Calculated properties

| formula | symmetry | method | remark | result |
|---|---|---|---|---|
| trigonal Y-Pt-Zn compound Y3PtZn2 | P-3m1 | hybrid DFT (HSE06) | - | unit cell volume 133.3 Å³; number of formula units Z 1 |
| tetragonal FeSe (ferrous selenide) | P4/nmm | rev-vdW-DF2 | doubtful | unit cell volume 72.61 Å³; number of atoms in the cell 4; volume per atom 18.15 Å³ |
| rhombohedral yttrium chromium nitride (Y2CrN) | R-3m | DFT (PBEsol) | - | cell volume V (hexagonal axes, 12 atoms) 225.3 Å³ |
| tetragonal barium calcium hafnium oxide (BaCaHf2O6) | P4/mmm | DFT (PBEsol) | - | conventional cell volume (10 atoms) 138.3 Å³ |
| epsilon-SnCu3 | Pmmn | DFT (r2SCAN) | - | unit cell volume 112.2 Å³; number of atoms in the cell 8 |
| rhombohedral magnesium tantalum nitride (MgTa2N4) | R-3 | DFT (r2SCAN) | - | cell volume V (hexagonal axes) 1945 Å³; number of formula units Z 18; volume per atom 15.44 Å³ |
| Sr2NiAu | Amm2 | DFT (r2SCAN) | - | conventional cell volume 221.4 Å³; number of atoms in the cell 8 |
| tetragonal beryllium zinc selenide (BeZn4Se5) | I-4m2 | DFT (r2SCAN) | - | unit cell volume 431.5 Å³; number of atoms in the cell 20 |
| cubic Ti-Nb-Sn compound Ti2NbSn | Fm-3m | DFT (PBEsol) | - | unit cell volume (16 atoms) 276.8 Å³ |
| hexagonal indium aluminum vanadium oxide (In2AlVO6) | P-6m2 | DFT (r2SCAN) | - | unit cell volume 113.1 Å³; number of formula units Z 1 |
| orthorhombic tantalum cobalt boride (TaCo2B4) | Immm | DFT (PBEsol) | - | cell volume (Z = 2) 115.9 Å³ |
| trigonal Hf-Co-Zn compound Hf2Co3Zn | P-3m1 | SevenNet-0 (machine-learned potential) | - | conventional cell volume 171.9 Å³; number of formula units Z 2 |
| Ag2CuSn2 | Fmmm | r2SCAN+D3(BJ) | - | unit cell volume 391.8 Å³; number of atoms in the cell 20; volume per atom 19.59 Å³ |
| triclinic SnMg2P2Te | P1 | r2SCANh | - | conventional cell volume (12 atoms) 328.9 Å³ |
| rhombohedral SiGe | R-3m | GFN1-xTB (tight binding) | - | unit cell volume (hexagonal axes, 12 atoms) 276.4 Å³ |
| orthorhombic Ni3Ir2CoGeSi5 | Pmm2 | DFT (r2SCAN) | - | volume of the conventional unit cell 148.0 Å³; number of formula units Z 1; volume per atom 12.33 Å³ |